DFT results

r²SCAN run on tetragonal Hf2PdH2 [I4/mmm] finished: conventional cell volume (Z = 2) = 124.7 Å³
PBE+U run on orthorhombic Na2ZnCr2O6 [Fdd2] finished: conventional cell volume = 1306 Å³, number of atoms in the cell = 88, volume per atom = 14.84 Å³
PET-OMat-S (machine-learned potential) run on tetragonal HfV2In [P4/mmm] (remark: not the ground state) finished: conventional cell volume (4 atoms) = 69.56 Å³
PBEsol run on orthorhombic Al4AsSb3 [Cmmm] finished: conventional cell volume = 329.7 Å³, number of formula units Z = 2
PBEsol run on Ta3SbO10 [Pm] finished: conventional cell volume = 232.3 Å³, number of atoms in the cell = 14
AM05 run on trigonal Ti6N6TeS2 [P-31m] finished: conventional cell volume = 190.6 Å³, number of atoms in the cell = 15, volume per atom = 12.70 Å³
PET-OMAD-S (machine-learned potential) run on trigonal PbAs2O6 [P-31m] finished: conventional cell volume = 116.7 Å³, number of formula units Z = 1
rev-vdW-DF2 run on trigonal HfP2O6Cl2 [P-3m1] finished: conventional cell volume = 174.5 Å³, number of atoms in the cell = 11
SevenNet-l3i5 (machine-learned potential) run on hcp Li [P63/mmc] finished: conventional cell volume = 40.18 Å³, number of atoms in the cell = 2, volume per atom = 20.09 Å³
MACE-MPA-0 (machine-learned potential) run on monoclinic Rb4TiVF10 [C2/m] finished: conventional cell volume = 626.6 Å³, number of atoms in the cell = 32
r²SCAN run on Hf3TcAl2 [P-3m1] finished: conventional cell volume (6 atoms) = 108.1 Å³, volume per atom = 18.02 Å³
r²SCAN run on trigonal La2S2Te [P-3m1] finished: conventional cell volume = 152.7 Å³, number of atoms in the cell = 5
PBEsol run on tetragonal TiNb5Mo4Co2 [I4mm] finished: conventional cell volume (24 atoms) = 369.0 Å³
PBEsol run on rhombohedral IrNiSi4 [R-3m] finished: conventional cell volume (hexagonal axes, 18 atoms) = 254.9 Å³, volume per atom = 14.16 Å³
r²SCAN run on Y2Ag7O2Br7Cl2 [I4/mmm] finished: conventional cell volume (40 atoms) = 904.8 Å³
PBE run on trigonal CSiO4 [P-3m1] finished: conventional cell volume (12 atoms) = 167.8 Å³